We ran r2SCAN on the (10-13) surface of SrPd2Sn [P63/mmc] and found that its E_vac − EF is 3.59 eV.
When the (101̄0) ZrAgAl surface [P6̄m2, #187] (terminated by Ag over Al) is calculated with r2SCAN, the E_vac − EF is 3.36 eV.
We ran r2SCAN+rVV10 on the (101̄) NbS₃-HP surface and found that its E_vac − EF is 5.09 eV.
When the (101̄1) Ba₆In₅N surface [R3̄c, #167] (terminated by In over In, Ba, BaIn (out of Ba₂In) and Ba) is calculated with r2SCAN, the E_vac − EF is 2.80 eV.
We ran r2SCAN on the (202̄1) Mn₃Pt surface [P6₃/mmc, #194] and found that its E_vac − EF is 4.37 eV.
When the (010) surface of ScZr2Au6 [C2/m] (7.7 Å film) is calculated with HISS, the E_vac − EF is 4.57 eV.
When the (001) surface of Sr2IrIn8 [P4/mmm] (ending in SrIn over 2 In) is calculated with r2SCAN, the E_vac − EF is 2.89 eV.
We ran r2SCAN on the (101) YAlC surface [Cmcm, #63] and found that its E_vac − EF is 3.57 eV.